According to DFT (r2SCAN), monoclinic LiEuAsS<sub>3</sub> (P2<sub>1</sub>/c, No. 14) has an absorptive part of the interband relative permittivity at 3 eV of 3.4 and an absorptive part of the interband relative permittivity at 5 eV of 6.2.